Simulation summary

Q: What does HSE06 give for C2H8Cl6CuNZr [P21/c]?
A: The theoretical electronic band gap is 3.66 eV.

Task: estimate the r²SCAN result for ZnRh$_{12}$V$_6$ [R$\bar{3}$].
Answer: ρλ along the worst axis 23.1 ×10⁻¹⁶ Ω m²

Task: estimate the r²SCAN result for Al$_2$RhFe [P4/mmm].
Answer: average spin moment m$_s$ per Fe site including the moments it induces 1.98 Bohr magnetons

Task: estimate the HSE06+D3 result for clausthalite (lead(II) selenide) (remark: of the electrons alone, at long wavelengths).
Answer: refractive index n 4.22 and birefringence magnitude 0.000
When it is measured, the refractive index is 4.6 (at 3000 nm).

Task: estimate the r²SCAN result for PtBe3Al2 [R3m].
Answer: modulus of rigidity 55 GPa and modulus of elasticity 147 GPa

Q: What does LDA give for Cd2HgSTe2 [Imm2]?
A: The lowest zone-center optical phonon frequency (negative if imaginary) is 22.35 cm⁻¹.

Q: What does HSE06 give for KRbTl2O2 [Cm] (-2.4% biaxial strain in the (010) plane)?
A: The theoretical electronic band gap is 1.92 eV.

Task: estimate the r²SCAN result for the (10-10) surface of 2H-AuAlO2 [P63/mmc] (ending in AuO2 over 2 Al, from the bulk band edges).
Answer: surface ionization potential 5.18 eV

Task: estimate the derived from AMSET without the carriers' screening of phonons (r²SCAN's bands fitted to HSE06's, with spin-orbit coupling), and from the phonons' Boltzmann equation (r²SCAN+rVV10) result for InRbAs$_4$ [C2] (temperature: 300).
Answer: figure of merit zT at 600 K and optimal electron doping, with κ$_l$ scaled from its 300 K value 0.92

Q: What does r²SCAN give for BaSrCa2Ag4 [R-3m]?
A: The interband ε$_2$ averaged over 800–2500 nm is 15.

Task: estimate the r²SCAN result for Fe$_2$VNbSb$_2$ [P$\bar{4}$m2].
Answer: volume 16.6 A^3/atom

Q: What does r²SCAN+rVV10 give for Ba$_2$OS [Cmc2$_1$] (remark: has imaginary modes; without LO-TO splitting)?
A: The highest phonon wavenumber at q = 0 (without LO–TO splitting) is 353 cm⁻¹.